DFT results

Compound, Space group, Theory, Result
Sr2CuMnO3S, P4/nmm, DFT-r2SCAN, elastic constant (C11) 185 GPa; elastic constant (C12) 76.8 GPa; elastic constant (C13) 67.4 GPa; elastic constant (C33) 133 GPa; elastic constant (C44) 57.5 GPa; elastic constant (C66) 73.4 GPa
Sc₈Ga₂Sn, "C2/m, monoclinic", DFT-r2SCAN, elastic constant (C46) 8.2 GPa
ZrTi₄Se₈, "R3̄m, rhombohedral", DFT-r2SCAN, elastic constant (C11) 117 GPa; elastic constant (C12) 16.2 GPa; elastic constant (C13) 34.0 GPa; elastic constant (C33) 98.4 GPa; elastic constant (C44) 44.1 GPa; elastic constant (C14) -12.9 GPa
Y₆C₂NSe₃, "C2/m, monoclinic", DFT-r2SCAN, elastic constant (C44) 81.8 GPa; elastic constant (C55) 81.5 GPa; elastic constant (C66) 69.8 GPa; elastic constant (C15) -13.3 GPa; elastic constant (C25) 13.3 GPa; elastic constant (C35) 0.2 GPa
Yb₂IrIn₈, "P4/mmm, tetragonal", DFT-r2SCAN, elastic constant (C11) 120 GPa; elastic constant (C12) 32.6 GPa; elastic constant (C13) 44.4 GPa; elastic constant (C33) 102 GPa; elastic constant (C44) 40.5 GPa; elastic constant (C66) 32.4 GPa
CaSb3, P-1, r2SCAN+rVV10, elastic constant (C11) 81.0 GPa; elastic constant (C12) 15.6 GPa; elastic constant (C13) 16.6 GPa; elastic constant (C22) 85.8 GPa; elastic constant (C23) 15.4 GPa; elastic constant (C33) 75.5 GPa
La₄Co₃CrO₁₂, "P1̄, triclinic", r2SCAN+U, elastic constant (C24) -0.5 GPa; elastic constant (C25) -1.1 GPa; elastic constant (C26) -0.6 GPa; elastic constant (C34) -1.9 GPa; elastic constant (C35) 9.8 GPa; elastic constant (C36) 3.2 GPa
Rh₂SnSb, "P2₁/m, monoclinic", DFT-r2SCAN, elastic constant (C44) 65.1 GPa; elastic constant (C55) 92.0 GPa; elastic constant (C66) 98.9 GPa; elastic constant (C15) 3.2 GPa; elastic constant (C25) -2.4 GPa; elastic constant (C35) -1.8 GPa